Computed values

bismuth manganese ruthenium oxide Bi$_2$MnRuO$_8$ (Cmmm, #65), for T = 600 K | r²SCAN+U (remark: metallic, and in good metals electrons carry most of the heat; the lattice part leaves out scattering by electrons, so may be too high) | lattice thermal conductivity (a): 4.3 W/(m K) | lattice thermal conductivity (b): 3.1 W/(m K) | lattice thermal conductivity (c): 4.4 W/(m K)
Nb2RuPtSn2 (I-42d), at 300 K | r2SCAN | lattice thermal conductivity (a): 12 W/(m K) | lattice thermal conductivity (b): 12 W/(m K) | lattice thermal conductivity (c): 12 W/(m K)